DFT results

Task: estimate the r2SCAN+U result for SrNiS2O8 in R-3, No. 148.
Answer: one-dimensional r.m.s. amplitude of vibration of strontium atoms at 0 K 0.046 Å, one-dimensional r.m.s. amplitude of vibration of nickel atoms at 0 K 0.041 Å, one-dimensional r.m.s. amplitude of vibration of sulfur atoms at 0 K 0.040 Å and one-dimensional r.m.s. amplitude of vibration of oxygen atoms at 0 K 0.059 Å

Task: estimate the r2SCAN+rVV10 result for BiMgBaF in P4/nmm, No. 129.
Answer: one-dimensional r.m.s. amplitude of vibration of barium atoms at 0 K 0.040 Å, one-dimensional r.m.s. amplitude of vibration of magnesium atoms at 0 K 0.060 Å, one-dimensional r.m.s. amplitude of vibration of bismuth atoms at 0 K 0.036 Å and one-dimensional r.m.s. amplitude of vibration of fluorine atoms at 0 K 0.068 Å

Task: estimate the r2SCAN+rVV10 result for In4HgTe3 in P2/c, No. 13.
Answer: one-dimensional r.m.s. amplitude of vibration of mercury atoms at 0 K 0.043 Å, one-dimensional r.m.s. amplitude of vibration of indium atoms at 0 K 0.049 Å and one-dimensional r.m.s. amplitude of vibration of tellurium atoms at 0 K 0.043 Å

Task: estimate the r2SCAN+rVV10 result for Ga2Te5 in I4/m, No. 87.
Answer: one-dimensional r.m.s. amplitude of vibration of gallium atoms at 0 K 0.046 Å and one-dimensional r.m.s. amplitude of vibration of tellurium atoms at 0 K 0.041 Å

Q: What does r2SCAN+rVV10 give for MgCaBaSbAs in Cmc2_1, No. 36?
A: The one-dimensional r.m.s. amplitude of vibration of barium atoms at 0 K is 0.042 Å, the one-dimensional r.m.s. amplitude of vibration of calcium atoms at 0 K is 0.054 Å, the one-dimensional r.m.s. amplitude of vibration of magnesium atoms at 0 K is 0.060 Å, the one-dimensional r.m.s. amplitude of vibration of antimony atoms at 0 K is 0.040 Å and the one-dimensional r.m.s. amplitude of vibration of arsenic atoms at 0 K is 0.044 Å.

Q: What does r2SCAN give for SnAg4P10 in R3m, No. 160?
A: The one-dimensional r.m.s. amplitude of vibration of silver atoms at 0 K is 0.044 Å, the one-dimensional r.m.s. amplitude of vibration of tin atoms at 0 K is 0.040 Å and the one-dimensional r.m.s. amplitude of vibration of phosphorus atoms at 0 K is 0.048 Å.

Task: estimate the r2SCAN result for ScRb2Si4O10F in I4/m, No. 87.
Answer: one-dimensional r.m.s. amplitude of vibration of rubidium atoms at 0 K 0.048 Å, one-dimensional r.m.s. amplitude of vibration of scandium atoms at 0 K 0.040 Å, one-dimensional r.m.s. amplitude of vibration of silicon atoms at 0 K 0.041 Å, one-dimensional r.m.s. amplitude of vibration of oxygen atoms at 0 K 0.062 Å and one-dimensional r.m.s. amplitude of vibration of fluorine atoms at 0 K 0.069 Å

Task: estimate the r2SCAN+U result for RhFe2Ba3O9 in P6_3mc, No. 186.
Answer: one-dimensional r.m.s. amplitude of vibration of barium atoms at 0 K 0.036 Å, one-dimensional r.m.s. amplitude of vibration of iron atoms at 0 K 0.039 Å, one-dimensional r.m.s. amplitude of vibration of rhodium atoms at 0 K 0.031 Å and one-dimensional r.m.s. amplitude of vibration of oxygen atoms at 0 K 0.060 Å